Within MACE-MPA-0 (machine-learned potential), Sc4PdPt3Zn2 (space group Cm) is found to have a unit cell volume (20 atoms) of 367.5 Å³. Pb4SiS6 (space group Cc) was studied in r2SCAN+rVV10, where its unit cell volume equals 1160 Å³ and its number of atoms in the cell equals 44. Within PET-OMAD-S (machine-learned potential), CsCl-type calcium monotelluride is found to have a volume of the unit cell (Z = 1) of 57.59 Å³. Within DFT (r2SCAN), LiSrPd (space group P-6m2) is found to have a unit-cell volume (Z = 1) of 73.02 Å³. LiRhTe2 (space group P-3m1) was studied in DFT (PBEsol), where its conventional cell volume equals 82.92 Å³, its number of atoms in the cell equals 4 and its volume per atom equals 20.73 Å³. Within HISS, YMgAl (space group Imma) is found to have a conventional cell volume (Z = 4) of 273.5 Å³. Within DFT (r2SCAN), BaSr2CaHf2Ti2O12 (space group R3m) is found to have a unit cell volume (hexagonal axes) of 783.0 Å³ and a number of formula units Z of 3. Within DFT (PBEsol), V3Se4 (space group C2/m) (remark: not the ground state) is found to have a volume of the unit cell (Z = 2) of 238.8 Å³ and a volume per atom of 17.06 Å³. Within DFT (r2SCAN), NiPd12Bi3 (space group P4/mmm) is found to have a unit cell volume (Z = 1) of 263.5 Å³. Within DFT (PBE), InGaSe2 (space group P4/mmm) is found to have a unit cell volume of 94.82 Å³ and a number of formula units Z of 1. Within DFT (r2SCAN), BaCa3O4 (space group Cmmm) is found to have a unit cell volume of 252.0 Å³, a number of formula units Z of 2 and a volume per atom of 15.75 Å³. Within SCAN+rVV10, Li3AgLu4Te8 (space group P-3m1) is found to have a conventional cell volume of 435.2 Å³ and a number of atoms in the cell of 16. Within rVV10, WTe2 (tungsten(IV) telluride) (space group P-6m2) is found to have a unit cell volume (3 atoms) of 86.74 Å³. Within PET-MAD-S 1.6 (machine-learned potential), Ga5AlN3As3 (space group Cm) is found to have a unit-cell volume (24 atoms) of 389.6 Å³. AgAsS2 (space group C2/c) was studied in DFT (r2SCAN), where its volume of the conventional unit cell equals 728.6 Å³ and its number of formula units Z equals 8. T′-La2CuO4 (space group I4/mmm) was studied in DFT (r2SCAN), where its volume of the conventional unit cell equals 200.8 Å³ and its number of formula units Z equals 2.